DFT results

We ran SCAN+rVV10 on SiCl4 [No. 121] and found that its unit cell volume (Z = 2) is 272.2 Å³.
We ran r2SCAN+D3(BJ) on ordered GeS1.25Se0.75 [No. 6] and found that its unit cell volume is 251.4 Å³ and its number of atoms in the cell is 12.
We ran r2SCAN on WPt8 [No. 139] and found that its volume of the conventional unit cell (Z = 2) is 274.9 Å³ and its volume per atom is 15.27 Å³.
We ran r2SCAN on Cs2MgSnCl6 [No. 225] and found that its cell volume (Z = 4) is 1199 Å³.
We ran rigid-ion Morse (force field) on BaCa2O3 [No. 71] and found that its unit cell volume (12 atoms) is 203.4 Å³.
We ran PET-MAD-S 1.6 (machine-learned potential) on Ag9Li [No. 47] and found that its cell volume V is 172.1 Å³, its number of atoms in the cell is 10 and its volume per atom is 17.21 Å³.
We ran r2SCAN on WF3 [No. 167] and found that its conventional cell volume (hexagonal axes, 24 atoms) is 337.4 Å³.
When La2GdAg [No. 139] is calculated with r2SCAN, the conventional cell volume (Z = 4) is 498.7 Å³.
We ran SevenNet-0+D3(BJ) (machine-learned potential) on SnC [No. 186] and found that its cell volume V is 193.7 Å³ and its number of atoms in the cell is 12.
We ran r2SCAN on InBAs2 [No. 115] and found that its volume of the conventional unit cell (4 atoms) is 81.36 Å³.
When 3C-GeC is calculated with r2SCAN, the unit cell volume (Z = 4) is 95.28 Å³.
When Cu3AgZn2Si2Te8 [No. 5] is calculated with PBEsol, the cell volume V is 856.8 Å³ and the number of atoms in the cell is 32.
We ran LDA on GeInSbS4 [R3m] and found that its cell volume V (hexagonal axes, Z = 3) is 440.3 Å³.
When Sc3AlN4 [No. 12] is calculated with AM05, the cell volume is 168.3 Å³, the number of formula units Z is 2 and the volume per atom is 10.52 Å³.
We ran BLYP on NiCu2 [No. 164] and found that its volume of the conventional unit cell (3 atoms) is 35.89 Å³ and its volume per atom is 11.96 Å³.
We ran PBE on Cu6STeCl2 [No. 5] and found that its unit cell volume (Z = 2) is 374.2 Å³.